DFT results

At the r²SCAN level, the 99Ru Mössbauer parameters of RuPtCuSi (space group No. 216) shows a ruthenium isomer shift referenced to metallic ruthenium of -0.60 mm/s and a nuclear quadrupole coupling constant of ruthenium of 0.00 mm/s. According to r2SCAN+rVV10, the 99Ru Mössbauer spectrum of Ag6RuCl12 (space group R-3) has a ruthenium isomer shift referenced to metallic ruthenium of -0.39 mm/s, a nuclear quadrupole coupling constant of ruthenium of 0.23 mm/s, a main component V$_{zz}$ of the EFG tensor at Ru of 2.93 ×10²¹ V/m² and a Ru quadrupolar asymmetry parameter η$_{Q}$ of 0.00. According to r²SCAN, the 99Ru Mössbauer spectrum of ScZrRuPd (space group F-43m) has a ruthenium isomer shift referenced to metallic ruthenium of 0.11 mm/s and a nuclear quadrupole coupling constant of ruthenium of 0.00 mm/s. According to r²SCAN, the 99Ru Mössbauer parameters of La$_{6}$RuRh$_{2}$Pd (space group No. 146) has a ruthenium isomer shift referenced to metallic ruthenium of 0.29 mm/s, a nuclear quadrupole coupling constant of ruthenium of -0.39 mm/s, a main component V$_{zz}$ of the EFG tensor at Ru of -5.02 ×10²¹ V/m² and a Ru quadrupolar asymmetry parameter η$_{Q}$ of 0.00. At the r²SCAN level, the 99Ru Mössbauer spectrum of Sr2Ru2GeN (space group Immm) shows a ruthenium isomer shift referenced to metallic ruthenium of -0.15 mm/s, a nuclear quadrupole coupling constant of ruthenium of -1.12 mm/s, a main component V$_{zz}$ of the EFG tensor at Ru of -14.5 ×10²¹ V/m² and a Ru quadrupolar asymmetry parameter η$_{Q}$ of 0.50. According to r²SCAN, the 99Ru Mössbauer parameters of Sr$_{6}$CoRu$_{2}$O$_{12}$ (space group No. 12) has a ruthenium isomer shift referenced to metallic ruthenium of 0.01 mm/s, a nuclear quadrupole coupling constant of ruthenium of 0.12 mm/s, a main component V$_{zz}$ of the EFG tensor at Ru of 1.51 ×10²¹ V/m² and a Ru quadrupolar asymmetry parameter η$_{Q}$ of 0.17. According to r²SCAN, the 99Ru Mössbauer parameters of LaMg$_{4}$Ru (space group No. 51) has a ruthenium isomer shift referenced to metallic ruthenium of -0.39 mm/s, a nuclear quadrupole coupling constant of ruthenium of 1.12 mm/s, a main component V$_{zz}$ of the EFG tensor at Ru of 14.5 ×10²¹ V/m² and a Ru quadrupolar asymmetry parameter η$_{Q}$ of 0.23. At the r²SCAN level, the 99Ru Mössbauer spectrum of La3Ru2Pd (space group P4/mmm) shows a ruthenium isomer shift referenced to metallic ruthenium of -0.06 mm/s, a nuclear quadrupole coupling constant of ruthenium of 0.11 mm/s, a main component V$_{zz}$ of the EFG tensor at Ru of 1.36 ×10²¹ V/m² and a Ru quadrupolar asymmetry parameter η$_{Q}$ of 0.00. At the r²SCAN level, the 99Ru Mössbauer spectrum of TiTa14Ru (space group Cmmm) shows a ruthenium isomer shift referenced to metallic ruthenium of 0.04 mm/s, a nuclear quadrupole coupling constant of ruthenium of 0.07 mm/s, a main component V$_{zz}$ of the EFG tensor at Ru of 0.86 ×10²¹ V/m² and a Ru quadrupolar asymmetry parameter η$_{Q}$ of 0.54. According to r²SCAN, the 99Ru Mössbauer spectrum of CaRuO4 (space group I41/amd) has a ruthenium isomer shift referenced to metallic ruthenium of 0.47 mm/s, a nuclear quadrupole coupling constant of ruthenium of -0.45 mm/s, a main component V$_{zz}$ of the EFG tensor at Ru of -5.77 ×10²¹ V/m² and a Ru quadrupolar asymmetry parameter η$_{Q}$ of 0.00. At the r²SCAN level, the 99Ru Mössbauer resonance in RuZnSi4 (space group I4/mcm) shows a ruthenium isomer shift referenced to metallic ruthenium of -0.26 mm/s, a nuclear quadrupole coupling constant of ruthenium of 0.08 mm/s, a main component V$_{zz}$ of the EFG tensor at Ru of 1.08 ×10²¹ V/m² and a Ru quadrupolar asymmetry parameter η$_{Q}$ of 0.00. At the r2SCAN+rVV10 level, the 99Ru Mössbauer parameters of C$_{20}$H$_{24}$Cl$_{2}$N$_{8}$Ru (space group No. 79) shows a ruthenium isomer shift referenced to metallic ruthenium of -0.52 mm/s, a nuclear quadrupole coupling constant of ruthenium of 0.68 mm/s, a main component V$_{zz}$ of the EFG tensor at Ru of 8.71 ×10²¹ V/m² and a Ru quadrupolar asymmetry parameter η$_{Q}$ of 0.00.